Computed values

At the PBE level, ordered Hf$_{0.2}$Ti$_{0.8}$N (space group Immm) shows a unit cell volume (20 atoms) of 201.5 Å³.
At the r2SCAN+rVV10 level, Tl$_2$Sb$_4$S (space group R-3m) shows a unit cell volume (hexagonal axes) of 685.2 Å³ and a number of atoms in the cell of 21.
At the r2SCAN level, GdPb3 (space group R-3m) shows a unit cell volume (hexagonal axes) of 346.5 Å³ and a number of formula units Z of 3.
At the MACE-MPA-0 (machine-learned potential) level, V$_3$BC (space group Cmcm) shows a unit cell volume (20 atoms) of 201.4 Å³.
According to LDA, Rb$_3$Cl$_2$Br (space group P-3m1) has a unit cell volume (6 atoms) of 203.0 Å³.
According to r2SCAN, rutile iron(II) fluoride has a unit cell volume of 72.06 Å³, a number of atoms in the cell of 6 and a volume per atom of 12.01 Å³.
At the MACE-MPA-0 (machine-learned potential) level, antifluorite silver telluride shows a unit cell volume of 303.7 Å³ and a number of formula units Z of 4.
At the PBEsol level, wurtzite indium arsenide shows a unit cell volume (Z = 2) of 112.9 Å³ and a volume per atom of 28.23 Å³.
At the r2SCAN level, Fe2P-type palladium silicide shows a unit cell volume (Z = 3) of 127.0 Å³.
At the HSE06 level, NbCrPt$_{14}$ (space group P-1) shows a unit cell volume (16 atoms) of 242.8 Å³.
At the r2SCAN level, ordered AuSeBr$_{0.75}$Cl$_{0.25}$ (space group P1) shows a unit cell volume (12 atoms) of 345.3 Å³.
According to r2SCAN, Hf2RhPdSnAs (space group R3m) has a unit cell volume (hexagonal axes, Z = 3) of 355.7 Å³.
According to r2SCAN+rVV10, NaTlO$_2$ (space group R-3m) has a unit cell volume (hexagonal axes) of 158.7 Å³ and a number of atoms in the cell of 12.
At the r2SCAN+rVV10 level, SnTi$_2$Se$_6$ (space group C2/m) shows a unit cell volume of 435.7 Å³ and a number of formula units Z of 2.
At the PBEsol level, MgZn$_3$Hg$_2$S$_5$Se (space group Cm) shows a unit cell volume (Z = 2) of 530.9 Å³.
According to r2SCAN, V$_4$NiPd (space group Cmmm) has a unit cell volume (12 atoms) of 155.1 Å³.
According to PET-OMat-S (machine-learned potential), FePtCu (space group Imm2) has a unit cell volume of 79.89 Å³ and a number of atoms in the cell of 6.
According to r2SCANh, La$_4$Ti$_3$O$_9$S$_3$ (space group P4/nmm) has a unit cell volume of 601.5 Å³, a number of atoms in the cell of 38 and a volume per atom of 15.83 Å³.
According to PBEsol, ordered Cd$_{0.125}$Zn$_{0.875}$S (space group P3m1) has a unit cell volume (16 atoms) of 318.6 Å³.
According to PBEsol, TbMn$_2$Si$_2$ (space group I4/mmm) (remark: not the ground state) has a unit cell volume of 150.3 Å³ and a number of formula units Z of 2.
According to HSE06, CaHfN$_2$ (space group P4/nmm) has a unit cell volume of 125.8 Å³ and a number of atoms in the cell of 8.
According to HSE06, Be4SiC3N8 (space group C2) has a unit cell volume of 211.4 Å³, a number of atoms in the cell of 32 and a volume per atom of 6.605 Å³.
At the SevenNet-0+D3(BJ) (machine-learned potential) level, PbBrI (space group R-3m) shows a unit cell volume (hexagonal axes) of 691.8 Å³, a number of formula units Z of 6 and a volume per atom of 38.43 Å³.
According to r2SCAN+rVV10, Na2PuBr2Cl4 (space group C2/m) has a unit cell volume of 513.7 Å³ and a number of atoms in the cell of 18.